First-principles data

compound; space group; method; result
CrNiAs; P-62m; r2SCAN, with independent particles; "film's extinction coefficient k at 193 nm 2.06; film's refractive index n at 193 nm 1.90; thickness for an optical density of 3 at 193 nm 51 nm"
In2SbTi5; I4/mmm; r2SCAN; "unscreened plasma energy of free electrons 2.53 eV; least unscreened plasma energy over polarisations 1.75 eV; lowest plasmon 15.38 eV; plasmonic quality −ε1/ε2 at 633 nm 0.09; sunlight absorbed by an opaque piece 43 %; daylight through a 10 nm film 25 %"